DFT results

Compound; Space group; Case; Method; Remark; Energy of formation [eV/atom]
Zr6CN5; #164; -; PET-OMat-S (machine-learned potential); -; -1.7
ordered In1.5Al0.5AsBi; #156; -; mBEEF; -; -0.2
ordered Mg0.25Cd0.5Zn0.25S; #6; -; GGA-PBEsol; -; -0.9
TmAu2; I4/mmm; -; r2SCANh; -; -1.0
CuAlxIn1−xS2 (x = 0.125); #122; configurationally random alloy; r²SCAN; -; -0.7
ordered Hf2In0.5Ga0.5C; #164; 3/3 superlattice; GGA-PBEsol; -; -0.8
NdPd2Si; #62; -; r²SCAN; -; -0.9
Mn3Pd3Pt2; Cmmm; -; r²SCAN; -; -0.6
TiRh2P12; #15; -; r²SCAN; -; -0.5
BaMg2Pb3S6; #12; -; MACE-MPA-0+D3(BJ) (machine-learned potential); -; -1.1
PbSn5Te6; C2/m; -; TM; doubtful: the cell isn't fully relaxed; -0.3
LaLuP2; #74; -; GGA-PBEsol; -; -1.5
PbTa2V2O11; #166; -; r²SCAN; -; -2.7
HfSbTe; #71; -; r2SCAN+rVV10; -; -0.8
ordered Hg0.25Zn0.75Se0.5Te0.5; #156; -; r²SCAN; -; -0.5
Cu5SnO4(BO3)2; P21/c; -; r2SCAN+U; -; -1.5